Computed values

Rb2CeMnO4 (P2/m)
functional: r2SCAN+U
hole mass (at 2° from [10−1]): 1.9 m_e
hole mass (along b): 8.6 m_e
hole mass (at 11° from [101]): 14 m_e

alpha-Ni$_2$P$_2$O$_7$
functional: r2SCAN+U
hole mass (along b): 4.9 m_e
hole mass (at 4° from a): 6.5 m_e
hole mass (at 4° from the normal to the ab plane): 46 m_e

SnGeO3 (R-3)
functional: r2SCAN+rVV10
hole mass (in the ab plane): 0.65 m_e
hole mass (along c): 0.38 m_e

SnP4O12 (Pbcn)
functional: DFT (r2SCAN)
hole mass (along c): 8.7 m_e
hole mass (along a): 14 m_e
hole mass (along b): 33 m_e

Cu$_2$ZrSeS$_2$ (C2/m, monoclinic)
functional: DFT (r2SCAN)
hole mass (along b): 0.30 m_e
hole mass (at 17° from c): 1.2 m_e
hole mass (at 17° from the normal to the bc plane): 1.7 m_e

K$_2$SrSnCl$_6$ (R3, rhombohedral)
functional: r2SCAN+rVV10
hole mass (in the ab plane): 3.0 m_e
hole mass (along c): 2.9 m_e

LiAgIn$_2$Te$_4$ (I$\bar{4}$2m, tetragonal)
functional: r2SCAN+rVV10
hole mass (in the ab plane): 0.50 m_e
hole mass (along c): 0.67 m_e

Sc2VMoO6 (R3)
functional: r2SCAN+U
hole mass (in the ab plane): 25 m_e

Mg$_2$GaVN$_4$ (Pmn2$_1$, orthorhombic)
functional: DFT (r2SCAN)
hole mass (along a): 1.5 m_e
hole mass (along c): 1.5 m_e
hole mass (along b): 2.3 m_e

Na$_3$Y$_3$HfS$_8$ (R$\bar{3}$m, rhombohedral)
functional: DFT (r2SCAN)
hole mass (in the ab plane): 0.73 m_e
hole mass (along c): 3.5 m_e

K2MnCl2F2 (I4/mmm)
functional: r2SCAN+U
hole mass (in the ab plane): 11 m_e
hole mass (along c): 3.3 m_e

GdYAg$_2$O$_4$ (P$\bar{3}$m1, trigonal)
functional: DFT (r2SCAN)
hole mass (in the ab plane): 2.3 m_e
hole mass (along c): 12 m_e

C$_2$O$_2$Cl$_4$ (P2$_1$/c, monoclinic)
functional: r2SCAN+rVV10
hole mass (at 17° from [10−1]): 2.9 m_e
hole mass (at 12° from [101]): 14 m_e
hole mass (along b): 17 m_e

SrNbF$_6$ (R$\bar{3}$m, rhombohedral)
functional: DFT (r2SCAN)
hole mass (in the ab plane): 24 m_e

Ruddlesden-Popper SrLa$_2$Al$_2$O$_7$ (I4/mmm, tetragonal)
functional: DFT (r2SCAN)
hole mass (in the ab plane): 1.2 m_e
hole mass (along c): 43 m_e

Ba3GaAs3 (Cmce)
functional: r2SCAN+rVV10
hole mass (along c): 0.74 m_e
hole mass (along b): 0.80 m_e
hole mass (along a): 2.7 m_e

Tl$_2$CrS$_3$ (C2/c, monoclinic)
functional: r2SCAN+rVV10
hole mass (at 25° from c): 0.37 m_e
hole mass (at 4° from [101]): 1.4 m_e
hole mass (along b): 1.6 m_e

B$_6$N$_6$H$_{10}$ (C2/c, monoclinic)
functional: r2SCAN+rVV10
hole mass (at 5° from the normal to the bc plane): 2.0 m_e
hole mass (at 5° from c): 8.5 m_e

PdU2S4 (Fdd2)
functional: DFT (r2SCAN)
hole mass (along a): 2.3 m_e
hole mass (along b): 2.7 m_e
hole mass (along c): 3.7 m_e

NaFe(SeO$_3$)$_2$ (Pnma, orthorhombic)
functional: r2SCAN+U
hole mass (along a): 2.1 m_e
hole mass (along b): 7.9 m_e
hole mass (along c): 13 m_e

C$_{10}$H$_6$Cl$_4$O$_2$P$_2$ (P2$_1$, monoclinic)
functional: r2SCAN+rVV10
hole mass (along [101]): 2.5 m_e
hole mass (along b): 20 m_e
hole mass (at 3° from [10−1]): 35 m_e

K$_2$TiTeS$_2$ (Cmcm, orthorhombic)
functional: r2SCAN+rVV10
hole mass (along b): 0.36 m_e
hole mass (along c): 0.88 m_e
hole mass (along a): 5.6 m_e

AlPSe (C2/m, monoclinic)
functional: r2SCAN+rVV10
hole mass (at 7° from the normal to the ab plane): 0.69 m_e
hole mass (along b): 0.75 m_e
hole mass (at 7° from a): 2.9 m_e

V$_2$MoO$_8$ (Cm, monoclinic)
functional: r2SCAN+rVV10
hole mass (along c): 1.5 m_e
hole mass (along b): 2.8 m_e
hole mass (along a): 32 m_e

MoP$_2$O$_7$ (C2/c, monoclinic)
functional: r2SCAN+U
hole mass (at 2° from a): 4.5 m_e
hole mass (at 2° from the normal to the ab plane): 5.0 m_e
hole mass (along b): 5.5 m_e

C$_6$H$_8$Ag$_5$N$_3$O$_{11}$S$_2$ (C2/m, monoclinic)
functional: r2SCAN+rVV10
hole mass (at 3° from c): 1.6 m_e
hole mass (at 3° from the normal to the bc plane): 7.5 m_e

C$_{14}$H$_{14}$N$_4$O$_2$ (P$\bar{1}$, triclinic)
functional: r2SCAN+rVV10
hole mass (at 21° from the normal to the ac plane): 35 m_e

RbPuTe$_4$ (P4/nbm, tetragonal)
functional: r2SCAN+rVV10
hole mass (in the ab plane): 3.9 m_e

TlCuThTe$_3$ (Cmcm, orthorhombic)
functional: r2SCAN+rVV10
hole mass (along a): 0.66 m_e
hole mass (along b): 0.70 m_e
hole mass (along c): 2.6 m_e

Cs2BaSrBr6 (P21/c)
functional: r2SCAN+rVV10
hole mass (at 2° from a): 8.2 m_e
hole mass (along b): 16 m_e
hole mass (at 2° from the normal to the ab plane): 18 m_e

Cs$_2$TiP$_2$ (Ibam, orthorhombic)
functional: r2SCAN+rVV10
hole mass (along c): 0.16 m_e
hole mass (along b): 0.99 m_e
hole mass (along a): 2.6 m_e

RbBa$_2$OsO$_5$ (Immm, orthorhombic)
functional: DFT (r2SCAN)
hole mass (along a): 7.8 m_e
hole mass (along b): 8.4 m_e
hole mass (along c): 28 m_e